{"compound": "Cu1 O4 Sr1", "space_group": "P1̄, No. 2", "method": "r2SCAN meta-GGA", "modulus of elasticity in shear [GPa]": 25.5, "tensile modulus [GPa]": 67.3, "Poisson coefficient": 0.32, "density [g cm⁻³]": 4.50, "bulk modulus B [GPa]": 58.0, "universal elastic anisotropy (A_U)": 2.1}
{"compound": "Ag1 F6 K2 Na1", "space_group": "Fm3̄m, No. 225", "method": "SevenNet-0 (machine-learned potential)", "E_form [eV atom⁻¹]": -2.10}
{"compound": "O8 Sn3 Ti1", "space_group": "Immm, No. 71", "system": "Sb on the Sn site (SbSn), site 2b at 0 0.5 0.5", "method": "DD-RSH-CAM", "remark": "further charges may be stable", "emission FWHM at 300 K for hole capture in charge state 0 [eV]": 0.68}
{"compound": "Be1 S5 Zn4", "space_group": "I4̄m2, No. 119", "method": "r2SCAN meta-GGA", "α_a (300 K) [ppm/°C]": 7.1, "coefficient of linear thermal expansion (CLTE) parallel to b at 300 K [ppm/°C]": 7.1, "α_c(300 K) [ppm/°C]": 7.3}